First-principles data

* CoMo₄Ta₅ (P4/mmm): r²SCAN plasma energy ħω_p 5.24 eV, root-mean-square Fermi velocity 5.03 ×10⁵ m/s, resistivity–mean free path product (ρλ) 10.1 ×10⁻¹⁶ Ω m², minimum plasma frequency 3.81 eV, maximum plasma frequency 5.83 eV, resistivity–mean free path product along the best axis 8.28 ×10⁻¹⁶ Ω m²
* calcium ferrite-type CaAl₂O₄: r²SCAN single-axis rms displacement u_rms (Ca, 0 K) 0.041 Å, single-axis rms displacement u_rms (Al, 0 K) 0.042 Å, single-axis rms displacement u_rms (O, 0 K) 0.049 Å